DFT results

Q: What does r²SCAN+SOC give for ScIrRhAl [I-4m2, No. 119]?
A: The volume of the unit cell is 118.8 Å³ and the number of atoms in the cell is 8.

Task: estimate the DFT (r2SCAN) result for Pb(BF4)F [P-42_1m, No. 113].
Answer: volume of the unit cell 200.3 Å³, number of formula units Z 2 and volume per atom 14.31 Å³